Compound, Symmetry, System, Method, Result
Au3 Mg2 Sc2 Zn1, P-4m2, -, r2SCAN, nearest neighbours (Mg–Au) 2.86 Å; nearest neighbours (Mg–Zn) 2.86 Å; nearest neighbours (Sc–Au) 2.87 Å
Be1 Bi1 Li1, P6₃mc, -, PBEsol, elastic Debye temperature 300.8 K
Ru (10-10) deposited on VP (10-10), -, -, r2SCAN+rVV10, work of separation 4.39 J/m²; shortest distance across 2.21 Å; contact potential -0.09 eV
Al2 Li1 Mg1 Pd2, P-3m1, -, r2SCAN, daylight through a 10 nm film 53 %; width of hyperbolic range 0.00 eV; mean interband ε2 from 800 to 2500 nm 30
Gd1 Na1 O2(001) surface, I4₁/amd, "outermost layer O, subsurface NaGd, from the bulk band edges", HSE06, surface electron affinity -0.14 eV
CsCrV2O7, P2/c, at 600 K, r2SCAN+U, cubic forces at classical thermal displacements percent of harmonic 20; four phonon percent of heat carrying phonons scattering 14; tunnelling percent of conductivity 23
Ag1 Er1 Sn1, P6₃mc, hole-type charge carriers, HSE06, Seebeck coefficient at 600 K (doping 1e+18 per cm³) -20 μV/K; Seebeck coefficient at 600 K (doping 1e+19 per cm³) -20 μV/K; Seebeck coefficient at 600 K (doping 1e+20 per cm³) -19 μV/K; Seebeck coefficient at 600 K (doping 1e+21 per cm³) 10 μV/K
Ga3AlP4, I-42m, (102) surface, r2SCAN, surface ionization energy 5.67 eV
Eu1 La2 S4, I-42d, absolute temperature 600 K, r2SCAN, lattice thermal conductivity within one 100 nm grain (a) 0.90 W/(m K); lattice thermal conductivity within one 100 nm grain (b) 0.90 W/(m K); lattice thermal conductivity within one 100 nm grain (c) 0.95 W/(m K)
Au2 Cu5 Pd5, C2/m, -, r2SCAN, states at the Fermi level 0.38 per eV per atom
Co1 Cr1 H1, Pmma, -, r2SCAN, states at the Fermi level 0.30 per eV per atom
Fe1 Mn3 Nb1 Ti1, P6₃mc, -, r2SCAN, density 7.41 g/cm³; cohesive energy 4.31 eV/atom; states at Fermi level 0.84 per eV per atom
CaZrWO6, P-31c, -, r2SCAN, energy above hull 109 meV/atom; cohesive energy 6.70 eV/atom; density 5.64 g/cm³; formation energy with spin-orbit coupling -3.050 eV/atom
Cd9 Ce2 Y1, Immm, -, PET-OMat-S (machine-learned potential), volume 24.3 Å³ per atom
Au1 N2 Ti4 Zn1, P-6m2, -, r2SCAN, states at Fermi level with spin-orbit coupling 0.37 per eV per atom
Ga3AsSe3, Cm, -, r2SCAN+rVV10, magnetic moment 0.00 μB per atom